{"compound": "Na3ScF6", "space_group": "P21/c", "system": "interstitial Sc", "method": "r2SCAN with HSE06 band edges", "unpaired electrons (charge +3)": 0.00, "unpaired electrons (charge +2)": 1, "unpaired electrons (charge 0)": 1}
{"compound": "Ba(NO3)Cl", "space_group": "Pnma, No. 62", "system": "La(Ba)", "method": "r2SCAN with HSE06 band edges", "unpaired electrons (charge +1)": 0.00, "unpaired electrons (charge 0)": 1, "unpaired electrons (charge -1)": 0.00}
{"compound": "calcium ferrite-type MgAl2O4", "space_group": "Pnma, No. 62", "system": "Al(Mg)", "method": "r2SCAN with HSE06 band edges", "unpaired electrons (charge +1)": 0.00, "unpaired electrons (charge 0)": 1, "unpaired electrons (charge -1)": 0.00}
{"compound": "ordered Mg0.5Hg0.5O", "space_group": "R-3m, No. 166", "system": "Hg(i)", "method": "r2SCAN with HSE06 band edges", "unpaired electrons (charge +2)": 0.00, "unpaired electrons (charge +1)": 1, "unpaired electrons (charge 0)": 0.00, "unpaired electrons (charge -1)": 1}